{"compound": "half-Heusler YPdBi", "method": "DFT (LDA)", "unit cell volume (Z = 4) [Å³]": 283.1}